Computed values

intermetallic ScW$_5$ in C2/m
functional: HISS
cell volume per atom: 16.4 A^3/atom

CaHfTa$_2$O$_8$ (calcium hafnium tantalum oxide) in P2
functional: PBE0
cell volume per atom: 12.4 A^3/atom